Calculated properties

| Compound | Space group | Method | Remark | Result |
|---|---|---|---|---|
| FeCo4Pd3Pt3Cu | Pm | PBEsol | - | V/N 13 Å^3/atom |
| K2PmScSe4 | P2/m | HSE06 | 4f levels left out | calculated smallest valence-to-conduction band separation at the same k-point 2.39 eV |
| Na3LiAt4 | Cmmm | r²SCAN+rVV10 | - | calculated smallest valence-to-conduction band separation at the same k-point 3.23 eV; calculated fundamental gap including spin–orbit effects 2.34 eV; calculated minimum vertical band gap in the presence of SOC 2.34 eV |
| Ba3Te2F2 | C2/m | r²SCAN+rVV10 | - | bulk/shear modulus ratio 2.28; longitudinal elastic wave velocity (vl) 3.40 km/s; transverse elastic wave velocity vt 1.79 km/s; Debye sound velocity vD 2.00 km/s; Debye temp. 189 K; minimum lattice contribution to the thermal conductivity 0.39 W/(m K) |
| Ti4BBi2 | I4/mcm | r²SCAN | - | Ti 3d orbital occupancy per atom 2.9; band center ε_3d − EF of occupied Ti states -1.66 eV; B 2p orbital occupancy per atom 2.6; band center ε_2p − EF of occupied B states -3.00 eV; Bi 6s orbital occupancy per atom 1.7; band center ε_6s − EF of occupied Bi states -11.42 eV |
| KAuS | Cmcm | r²SCAN+rVV10 | - | root-mean-square displacement of K along one axis at 0 K 0.067 Å; root-mean-square displacement of Au along one axis at 0 K 0.042 Å; root-mean-square displacement of S along one axis at 0 K 0.059 Å |
| Fm-3m MgO(100) covered by Pa-3 PdSb2(100) | - | r²SCAN+rVV10 | this method failed a lab check: work of separation | W_sep 0.40 J/m2 |
| ScHf2Pt3 | Pmmn | r²SCAN | - | DOS(EF) 0.52 per eV per atom |